Computed values

According to DFT (PBE), B2 MgGd has a total spin moment of 7.57 μB/formula unit.
At the DFT (r2SCAN) level, Co2Ag2Cu (No. 160) (remark: another spin order may be lower) shows a total spin moment of 3.81 μB/formula unit.